Sr2TiNbO5S [P4mm]; DFT-r2SCAN; mean imaginary relative permittivity ε″ due to interband transitions in the 800–2500 nm range 1.9; volume-normalized absorption cross-section of a small spherical particle in water, averaged over λ = 700–1350 nm 23.5 μm² per μm³; volume-normalized absorption cross-section of a small spherical particle in water, averaged over λ = 400–700 nm 1.9 μm² per μm³
trigonal Pt3Ga5Si [No. 156]; DFT-r2SCAN; mean imaginary relative permittivity ε″ due to interband transitions in the 800–2500 nm range 36.3; volume-normalized absorption cross-section of a small spherical particle in water, averaged over λ = 700–1350 nm 2.0 μm² per μm³; volume-normalized absorption cross-section of a small spherical particle in water, averaged over λ = 400–700 nm 28.9 μm² per μm³
Y2MgRu2 [Immm]; DFT-r2SCAN; mean imaginary relative permittivity ε″ due to interband transitions in the 800–2500 nm range 32.2; volume-normalized absorption cross-section of a small spherical particle in water, averaged over λ = 700–1350 nm 5.1 μm² per μm³; volume-normalized absorption cross-section of a small spherical particle in water, averaged over λ = 400–700 nm 15.4 μm² per μm³
orthorhombic Bi2O2(BO3) [No. 36]; DFT-r2SCAN; mean imaginary relative permittivity ε″ due to interband transitions in the 800–2500 nm range 4.9; volume-normalized absorption cross-section of a small spherical particle in water, averaged over λ = 700–1350 nm 13.6 μm² per μm³; volume-normalized absorption cross-section of a small spherical particle in water, averaged over λ = 400–700 nm 9.1 μm² per μm³
tetragonal BaSrNb2O6 [No. 123]; DFT-r2SCAN; mean imaginary relative permittivity ε″ due to interband transitions in the 800–2500 nm range 0.3; volume-normalized absorption cross-section of a small spherical particle in water, averaged over λ = 700–1350 nm 53.0 μm² per μm³; volume-normalized absorption cross-section of a small spherical particle in water, averaged over λ = 400–700 nm 10.5 μm² per μm³